Computed values

Ba3ScBi3 (P2_1/c) | r2SCAN+rVV10 | stiffness matrix element C46: 0.6 GPa
KNaBe2F6 (C2/c) | r2SCAN meta-GGA | stiffness matrix element C46: -3.1 GPa
ordered In0.4Ga0.6N (P2_1) | r2SCAN meta-GGA | mean atomic volume: 12.9 Å³ per atom
Rb2Nb40Sb11Te4I2 (Imm2) | r2SCAN+rVV10 | calculated bandgap energy: 0.00 eV
LaP (P63/mmc) | r2SCAN+rVV10 | volume-specific absorption cross-section σ_abs/V of a small sphere in H₂O (400–700 nm): 8.8 μm²/μm³ | volume-specific absorption cross-section σ_abs/V of a small sphere in H₂O (700–1350 nm): 4.9 μm²/μm³
SbAsS3 (Pnma), holes | r2SCAN with spin–orbit coupling | S (900 K, doping 1e+18 cm⁻³): 748 μV K⁻¹ | S (900 K, doping 1e+19 cm⁻³): 553 μV K⁻¹ | S (900 K, doping 1e+20 cm⁻³): 356 μV K⁻¹ | S (900 K, doping 1e+21 cm⁻³): 166 μV K⁻¹
FeNb4S8 (P6_3/mmc), neutral V_Fe center, in the iron-rich limit | r2SCAN meta-GGA | ΔE_f without atomic relaxation: 1.32 eV | change in total magnetization: 2.6 μB
Mg23Ga6 (Fm-3m) | r2SCAN meta-GGA | density of states at the Fermi level: 0.37 per eV per atom
La3MgN (Pmmm) | r2SCAN+rVV10 | enthalpy of formation: -0.67 eV per atom
PbZnCoF6 (P-31c) | HSE06 hybrid DFT | highest Co on-site moment magnitude within atom-centered spheres: 2.66 μB
Fr2Hf(BO3)2 (R-3m) | r2SCAN meta-GGA | enthalpy of formation: -2.77 eV per atom
antifluorite Rh2As, (110) facet, Rh2As termination above Rh2As | r2SCAN meta-GGA | As surface-atom displacement along the outward normal, referenced to the slab center: 0.00 angstrom | Rh surface-atom displacement along the outward normal, referenced to the slab center: -0.08 angstrom
Sr3Au2Al4 (C2/m) | r2SCAN meta-GGA | interband contribution to ε_2 at 0.5 eV: 47 | interband contribution to ε_2 at 0.75 eV: 41 | interband contribution to ε_2 at 1 eV: 32 | interband contribution to ε_2 at 1.25 eV: 24 | interband contribution to ε_2 at 1.5 eV: 21 | interband contribution to ε_2 at 2 eV: 14
Bi2MgTe4 (R-3m), hole carriers | HSE06 with spin–orbit coupling | S (900 K, doping 1e+18 cm⁻³): -52 μV K⁻¹ | S (900 K, doping 1e+19 cm⁻³): 155 μV K⁻¹ | S (900 K, doping 1e+20 cm⁻³): 244 μV K⁻¹ | S (900 K, doping 1e+21 cm⁻³): 137 μV K⁻¹
ordered Hg0.25Zn0.75S (P-43m) | HSE06 hybrid DFT | calculated bandgap energy: 2.43 eV
bcc elemental potassium, (001) plane strained biaxially by +2% | GGA-PBEsol | DOS within ~0.2 eV of E_F: 0.744 states/eV per atom | average v_F: 8.273 10⁵ m/s | orientationally averaged unscreened plasma frequency: 4.214 eV | basal-plane Drude plasma energy ħω_p: 4.215 eV | free-carrier plasma energy in the c direction: 4.212 eV | directionally averaged resistivity–mean free path product: 21.90 10⁻¹⁶ Ω m² [measured: unstrained K (Im-3m): plasma energy 3.94 eV (from optical plasma edge, core polarisation neglected), plasma energy 3.9 eV]